DFT results

Zr2Cu3Zn (space group P63/mmc)
functional: r2SCAN
electric field gradient V_zz at Zr: -0.32 ×10²¹ V/m²
EFG asymmetry (Zr): 0.00
Zr NQCC (absolute value): 1.36 MHz
highest NQR transition frequency for Zr: 0.408 MHz
electric field gradient V_zz at Cu: 0.80 ×10²¹ V/m²
EFG asymmetry (Cu): 0.72

tetragonal La2HfPt4Si3 (space group P-4m2)
functional: r2SCAN
electric field gradient V_zz at La: 9.44 ×10²¹ V/m²
EFG asymmetry (La): 0.04
La NQCC (absolute value): 47.0 MHz
highest NQR transition frequency for La: 10.1 MHz
EFG asymmetry (Hf): 0.00